Simulation summary

Formula, Space group, Functional, Result
Zn2CrF6, P21/c, r2SCAN+U, cell volume 226.1 Å³; number of atoms in the cell 18
Ca2N (dicalcium nitride), R-3m, PET-OMAD-S (machine-learned potential), "cell volume (hexagonal axes, 9 atoms) 223.0 Å³"
Ta4MnRu, Pmmn, r2SCAN meta-GGA, cell volume 192.2 Å³; number of formula units Z 2
Ta2W, P4/mmm, r2SCAN+D3(BJ)-ATM, cell volume 102.6 Å³; number of formula units Z 2
CaAuBi, P63mc, LAK, cell volume (Z = 2) 169.6 Å³
Si2GeSn, P3m1, r2SCAN meta-GGA, cell volume 96.80 Å³; number of formula units Z 1; volume per atom 24.20 Å³
CaNi4O8, R-3m, SevenNet-0 (machine-learned potential), "cell volume (hexagonal axes, 39 atoms) 478.1 Å³"
Pt2CuGa, P4/mmm, AM05, cell volume (4 atoms) 54.71 Å³; volume per atom 13.68 Å³
K2CdSiSe4, I-42m, r2SCAN meta-GGA, cell volume 515.8 Å³; number of atoms in the cell 16
WCoNi2Si5, P3m1, r2SCAN meta-GGA, cell volume 119.3 Å³; number of atoms in the cell 9
LaPtI, P-3m1, r2SCAN+D3(BJ), cell volume 194.6 Å³; number of atoms in the cell 6
alpha-arsenic telluride, -, SCAN+rVV10, cell volume (Z = 4) 571.6 Å³
Ni7Pt2Cu, P-1, r2SCAN meta-GGA, cell volume (Z = 1) 117.8 Å³; volume per atom 11.78 Å³
Rh3P3I5F, P31m, r2SCAN+D3(BJ)-ATM+SOC, cell volume 294.6 Å³; number of formula units Z 1
Be3Hg2ZnTe6, P3m1, DFT (PBE), cell volume (Z = 1) 337.4 Å³; volume per atom 28.12 Å³
NaMnRuBr6, P312, r2SCAN+U+rVV10, cell volume 244.3 Å³; number of formula units Z 1
NaCl-type thorium monosulfide, -, r2SCAN0, cell volume (8 atoms) 185.4 Å³; volume per atom 23.18 Å³
Pr2BiO2, I4/mmm, DFT (PBEsol), cell volume (Z = 2) 205.9 Å³
PbGeS3, Cc, r2SCAN meta-GGA, cell volume (20 atoms) 555.4 Å³
FePt5Ni6, Immm, PET-OMat-S (machine-learned potential), cell volume 312.5 Å³; number of formula units Z 2
ordered CsNa1.5Li0.5Sb0.5As0.5, Pm, PET-OMat-S (machine-learned potential), cell volume 286.2 Å³; number of atoms in the cell 8
Ga2BAs2Sb, I-4m2, optB88-vdW, cell volume (12 atoms) 270.7 Å³
Pb2Si3C3, Pm, rVV10, cell volume (8 atoms) 136.8 Å³
Hf4ZnGa3, Pmm2, r2SCAN meta-GGA, cell volume (Z = 1) 147.5 Å³; volume per atom 18.44 Å³
MnIn, P4/mmm, AM05, cell volume (Z = 1) 33.41 Å³
Tl (thallium), P63/mmc, DFT-LDA, cell volume 54.09 Å³; number of atoms in the cell 2; volume per atom 27.05 Å³
Sr3CaS2Cl4, Pm, HSE06+D3(BJ), cell volume 275.0 Å³; number of formula units Z 1; volume per atom 27.50 Å³
Cu2SnS3, Imm2, DFT (PBEsol), cell volume (12 atoms) 234.3 Å³
In2Ga3AlN6, Cm, SevenNet-l3i5 (machine-learned potential), cell volume 309.9 Å³; number of atoms in the cell 24
Hf2TiGa2, P4/mbm, r2SCAN meta-GGA, cell volume (Z = 2) 183.8 Å³; volume per atom 18.38 Å³
ordered PbSn3Se3.5S0.5, Cm, DFT (PBEsol), cell volume (32 atoms) 824.1 Å³
MgAl2O4 (magnesium aluminate), P21/m, r2SCAN meta-GGA, cell volume 169.0 Å³; number of formula units Z 2